Calculations on Fe2Pt3V (space group P4/mmm) with r²SCAN yield a volume of the unit cell (Z = 1) of 83.52 Å³ and a volume per atom of 13.92 Å³.
Calculations on F11Ni6O (space group Cm) with r²SCAN+U yield a volume of the conventional unit cell of 398.5 Å³ and a number of atoms in the cell of 36.
Calculations on C4Hf8PbTl3 (space group Pmm2) with r²SCAN yield a unit cell volume (Z = 1) of 284.5 Å³ and a volume per atom of 17.78 Å³.
With LDA, we obtain for Ca2ScN3 (space group Immm) a unit cell volume (12 atoms) of 156.1 Å³.
Calculations on Al3Sc2Zr3 (space group Amm2) with PBE yield a unit cell volume of 332.7 Å³, a number of formula units Z of 2 and a volume per atom of 20.80 Å³.
Calculations on molybdenum monophosphide (space group P63/mmc) with PBEsol yield a volume of the conventional unit cell (8 atoms) of 113.1 Å³.
Calculations on saltonseaite (Cl6K3MnNa) with r²SCAN+U+rVV10 yield a cell volume V (hexagonal axes, Z = 6) of 1699 Å³.
With PBE, we obtain for Ba2ZrNbO6 (space group P4/mmm) a unit-cell volume (10 atoms) of 146.4 Å³.